crystal, space group, theory, result
PtHg3Se3Te, P4/mmm, DFT (PBEsol), volume of the unit cell (8 atoms) 178.8 Å³
monoclinic SbF₃, "C2/c, #15", HSE06+D3, volume of the unit cell (Z = 8) 537.0 Å³